{"formula": "BaSb(PO4)2", "sg": "P-3", "xc": "r²SCAN", "energy above the ground-state hull [meV per atom]": 82, "atomisation energy per atom [eV/atom]": 5.21, "ρ [g/cm^3]": 4.42, "formation energy E_f calculated with spin–orbit coupling (SOC) [eV/atom]": -2.369}
{"formula": "NaMoO2(PO4)", "sg": "P2_1/c", "xc": "r²SCAN", "energy above the ground-state hull [meV per atom]": 0.0, "atomisation energy per atom [eV/atom]": 5.30, "ρ [g/cm^3]": 3.55}
{"formula": "Cs2PbTeSe", "sg": "P2_1/m", "xc": "r²SCAN+rVV10", "energy above the ground-state hull [meV per atom]": 28, "atomisation energy per atom [eV/atom]": 2.99, "ρ [g/cm^3]": 4.71, "formation energy E_f calculated with spin–orbit coupling (SOC) [eV/atom]": -1.000}
{"formula": "Cs2RuCl2F4", "sg": "Fmmm", "xc": "r²SCAN", "energy above the ground-state hull [meV per atom]": 9, "atomisation energy per atom [eV/atom]": 3.78, "ρ [g/cm^3]": 4.07}
{"formula": "KAc2US6", "sg": "R3", "xc": "r²SCAN+rVV10", "energy above the ground-state hull [meV per atom]": 111, "atomisation energy per atom [eV/atom]": 5.33, "ρ [g/cm^3]": 5.10, "formation energy E_f calculated with spin–orbit coupling (SOC) [eV/atom]": -2.028}
{"formula": "Rb3Sc2USe6", "sg": "C2/m", "xc": "r²SCAN+rVV10", "energy above the ground-state hull [meV per atom]": 12, "atomisation energy per atom [eV/atom]": 4.53, "ρ [g/cm^3]": 5.09}
{"formula": "CsRb2TlBr4", "sg": "P2/m", "xc": "r²SCAN+rVV10", "energy above the ground-state hull [meV per atom]": 31, "atomisation energy per atom [eV/atom]": 3.05, "ρ [g/cm^3]": 4.22, "formation energy E_f calculated with spin–orbit coupling (SOC) [eV/atom]": -1.691}
{"formula": "Sr2CuGaO3S", "sg": "P4/nmm", "xc": "r²SCAN", "energy above the ground-state hull [meV per atom]": 15, "atomisation energy per atom [eV/atom]": 4.94, "ρ [g/cm^3]": 5.50}
{"formula": "LaCeBr5", "sg": "P21/m", "xc": "r²SCAN+U", "energy above the ground-state hull [meV per atom]": 1, "ρ [g/cm^3]": 4.91}
{"formula": "Eu(OH)At", "sg": "Pnma", "xc": "r²SCAN", "energy above the ground-state hull [meV per atom]": 0.0, "ρ [g/cm^3]": 6.88, "formation energy E_f calculated with spin–orbit coupling (SOC) [eV/atom]": -1.821}
{"formula": "Pb3(AsO4)2", "sg": "P21/c", "xc": "r²SCAN", "energy above the ground-state hull [meV per atom]": 0.0, "atomisation energy per atom [eV/atom]": 4.29, "ρ [g/cm^3]": 7.46, "formation energy E_f calculated with spin–orbit coupling (SOC) [eV/atom]": -1.373, "observed": "density 7.8 g/cm³, formation enthalpy -1780.2 kJ/mol (298 K)"}
{"formula": "barium tellurite (BaTeO3)", "sg": "P2_1/c", "xc": "r²SCAN+rVV10", "energy above the ground-state hull [meV per atom]": 34, "atomisation energy per atom [eV/atom]": 4.77, "ρ [g/cm^3]": 5.84, "formation energy E_f calculated with spin–orbit coupling (SOC) [eV/atom]": -2.109}
{"formula": "FrLiAt2", "sg": "P4/nmm", "xc": "r²SCAN+rVV10", "energy above the ground-state hull [meV per atom]": 10, "ρ [g/cm^3]": 6.03, "formation energy E_f calculated with spin–orbit coupling (SOC) [eV/atom]": -1.235}
{"formula": "Ruddlesden-Popper barium orthoplumbate", "xc": "r²SCAN", "energy above the ground-state hull [meV per atom]": 0.0, "atomisation energy per atom [eV/atom]": 4.82, "ρ [g/cm^3]": 7.29, "formation energy E_f calculated with spin–orbit coupling (SOC) [eV/atom]": -2.183, "observed": "density 7.34 g/cm³ (tetragonal)"}
{"formula": "Na4Cr3UO14", "sg": "P-1", "xc": "r²SCAN", "energy above the ground-state hull [meV per atom]": 0.0, "atomisation energy per atom [eV/atom]": 4.98, "ρ [g/cm^3]": 3.73, "formation energy E_f calculated with spin–orbit coupling (SOC) [eV/atom]": -2.254}
{"formula": "Ag2MnSiSe4", "sg": "Pmn21", "xc": "r²SCAN+rVV10", "energy above the ground-state hull [meV per atom]": 25, "atomisation energy per atom [eV/atom]": 3.64, "ρ [g/cm^3]": 5.25}
{"formula": "Ho2(CO3)3", "sg": "I2_13", "xc": "r²SCAN", "remark": "4f levels left out", "energy above the ground-state hull [meV per atom]": 0.0, "ρ [g/cm^3]": 4.55}
{"formula": "Ga3AsS3", "sg": "Cm", "xc": "r²SCAN", "energy above the ground-state hull [meV per atom]": 22, "atomisation energy per atom [eV/atom]": 3.58, "ρ [g/cm^3]": 3.99}
{"formula": "Cs3Li2PuBr9", "sg": "P-3m1", "xc": "r²SCAN+rVV10", "energy above the ground-state hull [meV per atom]": 17, "atomisation energy per atom [eV/atom]": 3.37, "ρ [g/cm^3]": 4.59, "formation energy E_f calculated with spin–orbit coupling (SOC) [eV/atom]": -1.871}
{"formula": "Rb3CuCd2F9", "sg": "C2/m", "xc": "r²SCAN", "energy above the ground-state hull [meV per atom]": 12, "atomisation energy per atom [eV/atom]": 3.67, "ρ [g/cm^3]": 4.98}
{"formula": "Li2MnGeO4", "sg": "Pmn2_1", "xc": "r²SCAN+U", "energy above the ground-state hull [meV per atom]": 0.0, "ρ [g/cm^3]": 3.83}
{"formula": "C12H24N6O6S4", "sg": "P-1", "xc": "r²SCAN+rVV10", "energy above the ground-state hull [meV per atom]": 119, "atomisation energy per atom [eV/atom]": 4.38, "ρ [g/cm^3]": 1.59}
{"formula": "CaAgZnCl5", "sg": "C2/c", "xc": "r²SCAN+rVV10", "energy above the ground-state hull [meV per atom]": 53, "atomisation energy per atom [eV/atom]": 3.41, "ρ [g/cm^3]": 3.15}
{"formula": "Cu4O(SeO3)3", "sg": "P-1", "xc": "r²SCAN", "energy above the ground-state hull [meV per atom]": 0.0, "atomisation energy per atom [eV/atom]": 3.82, "ρ [g/cm^3]": 4.44}
{"formula": "Li2LaCeF8", "sg": "I-4", "xc": "r²SCAN+U", "energy above the ground-state hull [meV per atom]": 37, "ρ [g/cm^3]": 4.54}
{"formula": "lead metaantimonate (PbSb2O6)", "sg": "P-31m", "xc": "r²SCAN", "energy above the ground-state hull [meV per atom]": 0.0, "atomisation energy per atom [eV/atom]": 4.32, "ρ [g/cm^3]": 6.85, "formation energy E_f calculated with spin–orbit coupling (SOC) [eV/atom]": -1.502}
{"formula": "silver plumbite (Ag2PbO2)", "sg": "C2/c", "xc": "r²SCAN", "energy above the ground-state hull [meV per atom]": 0.0, "atomisation energy per atom [eV/atom]": 3.48, "ρ [g/cm^3]": 8.55, "formation energy E_f calculated with spin–orbit coupling (SOC) [eV/atom]": -0.584}
{"formula": "Hf3GeO8", "sg": "P-43m", "xc": "r²SCAN", "energy above the ground-state hull [meV per atom]": 13, "atomisation energy per atom [eV/atom]": 7.11, "ρ [g/cm^3]": 9.57, "formation energy E_f calculated with spin–orbit coupling (SOC) [eV/atom]": -3.297}
{"formula": "Ba2CeGeO6", "sg": "Fm-3m", "xc": "r²SCAN", "energy above the ground-state hull [meV per atom]": 64, "atomisation energy per atom [eV/atom]": 5.85, "ρ [g/cm^3]": 6.75}
{"formula": "Rb2Cr2GeSe6", "sg": "C2/m", "xc": "r²SCAN+rVV10", "energy above the ground-state hull [meV per atom]": 58, "atomisation energy per atom [eV/atom]": 3.57, "ρ [g/cm^3]": 4.76}
{"formula": "LaMn3Ga4O12", "sg": "Im-3", "xc": "r²SCAN+U", "energy above the ground-state hull [meV per atom]": 16, "ρ [g/cm^3]": 6.31}
{"formula": "Ca4SiP4", "sg": "P42/nmc", "xc": "r²SCAN", "energy above the ground-state hull [meV per atom]": 29, "atomisation energy per atom [eV/atom]": 4.15, "ρ [g/cm^3]": 2.49}